Calculated properties

crystal  symmetry  functional  incompressibility [GPa]
HfZrZn2Al  Amm2  r2SCAN  118
tetragonal intermetallic Ba5Au4In  P4/mmm, no. 123  r2SCAN  33
YCr2Si2C  P4/mmm  r2SCAN  155
monoclinic intermetallic La2RuGa2  C2/m, no. 12  r2SCAN  67
tetragonal ordered Ba0.75Sr0.25Zn  P4/mmm, no. 123  r2SCAN  24
paraelectric SbSI  Pnma  r2SCAN+rVV10  22
monoclinic intermetallic MoPd6Pt2  C2/m, no. 12  r2SCAN  218
Zn2GaPN4  I-4  r2SCAN  200
triclinic TlCu3In6SiTe13  P1, no. 1  r2SCAN  25
hexagonal intermetallic Hf2TiTaAl3  P6mm, no. 183  r2SCAN  137
tetragonal intermetallic BaMg2AuGa  I4mm, no. 107  r2SCAN  46
tetragonal intermetallic Ba2MgAu3Zn4  P-4m2, no. 115  r2SCAN  56